Task: estimate the WC result for BaMgPH [#129].
Answer: conventional cell volume 171.1 Å³ and number of atoms in the cell 8

Q: What does MACE-MPA-0 (machine-learned potential) give for Mo4AlS8 [F-43m]?
A: The conventional cell volume is 942.8 Å³ and the number of atoms in the cell is 52.

Q: What does PBE give for Cs<sub>3</sub>CrCl<sub>5</sub> [#140]?
A: The conventional cell volume (Z = 4) is 1332 Å³ and the volume per atom is 37.01 Å³.

Task: estimate the r2SCAN+rVV10 result for Sn2BiTe [R-3m].
Answer: conventional cell volume (hexagonal axes) 371.0 Å³ and number of atoms in the cell 12

Q: What does SevenNet-0 (machine-learned potential) give for Zn<sub>2</sub>SeS [#186]?
A: The conventional cell volume is 175.2 Å³ and the number of formula units Z is 2.

Q: What does r²SCAN give for SrCr<sub>4</sub>N<sub>4</sub> [#87]?
A: The conventional cell volume (18 atoms) is 198.2 Å³.

Task: estimate the PET-OMat-S (machine-learned potential) result for HfCuGe [#139].
Answer: conventional cell volume (Z = 4) 194.3 Å³

Q: What does PBE give for BaSr3 [Fm-3m]?
A: The conventional cell volume is 949.4 Å³, the number of formula units Z is 4 and the volume per atom is 59.34 Å³.

Task: estimate the r2SCAN+rVV10 result for WOCl2 [C2/m].
Answer: conventional cell volume (16 atoms) 302.7 Å³

Q: What does r²SCAN give for AgZr<sub>2</sub>Au<sub>3</sub> [#123]?
A: The conventional cell volume (Z = 1) is 114.1 Å³.

Task: estimate the r2SCAN+rVV10 result for ScIn3S6 [I41/amd].
Answer: conventional cell volume (80 atoms) 1872 Å³

Task: estimate the PBE result for TlInIBr [#99].
Answer: conventional cell volume 145.1 Å³, number of formula units Z 1 and volume per atom 36.28 Å³

Q: What does PBEsol give for WMoN<sub>2</sub> [#194]?
A: The conventional cell volume (8 atoms) is 79.35 Å³ and the volume per atom is 9.918 Å³.

Q: What does EAM (force field) give for MgPd<sub>3</sub>Au<sub>2</sub> [#164]?
A: The conventional cell volume is 99.40 Å³ and the number of atoms in the cell is 6.

Task: estimate the PBEsol result for SrReF<sub>6</sub> [#166].
Answer: conventional cell volume (hexagonal axes, 24 atoms) 323.3 Å³

Task: estimate the r²SCAN result for V<sub>3</sub>Cr<sub>5</sub>C<sub>4</sub>O<sub>4</sub> [#8] (remark: doubtful: the cells may be in different spin or electronic states, so their differences needn't come from the stated change).
Answer: conventional cell volume (32 atoms) 299.6 Å³